DFT results

Calculations on MnF4 (No. 122) with r2SCAN+U yield a shear modulus of elasticity of 3 GPa and a Young modulus of 6 GPa. Calculations on hP16-WB3 (P63/mmc) with DFT-PBE yield a shear modulus of elasticity of 239 GPa and a Young modulus of 561 GPa.